First-principles data

r2SCAN gives a dilute Si impurity in η-carbide-type Mo3Fe3N (remark: it replaces Fe) a solution energy E_sol at solute saturation of -0.21 eV and a volume change of -1.7 Å³ per solute atom.
r2SCAN predicts that a dilute Ni impurity in SrRh2Ge2 (space group I4/mmm) (remark: it replaces Rh) has a solution energy E_sol at solute saturation of 0.31 eV and a volume change of -2.5 Å³ per solute atom.
r2SCAN predicts that a dilute Cr solute in NiPtSi2 (space group P21/m) (remark: it replaces Ni) has a solution energy E_sol at solute saturation of 0.29 eV, a volume change of 2.4 Å³ per solute atom and a magnetic moment of the solute atom of 1.6 Bohr magnetons.
r2SCAN gives dilute B_Ge in MnP-type PdGe a solution energy E_sol at solute saturation of 1.55 eV and a volume change of -6.9 Å³ per solute atom.
r2SCAN gives a dilute Al impurity in TiRu3O8 (space group Immm) (remark: it replaces Ti) a solution energy E_sol at solute saturation of 0.17 eV and a volume change of -3.8 Å³ per solute atom.
r2SCAN predicts that a dilute Nb impurity in BaMg2Ge2 (space group I4/mmm) (remark: it replaces Mg) has a solution energy E_sol at solute saturation of 0.89 eV, a volume change of -4.0 Å³ per solute atom and a magnetic moment of the solute atom of 0.3 Bohr magnetons.
r2SCAN gives dilute Zr_W in epsilon-Fe2N-type W2C a solution energy E_sol at solute saturation of 0.31 eV and a volume change of 4.7 Å³ per solute atom.
r2SCAN gives a dilute Al impurity in CoSn (space group P6/mmm) (remark: it replaces Sn) a solution energy E_sol at solute saturation of 0.38 eV and a volume change of -6.3 Å³ per solute atom.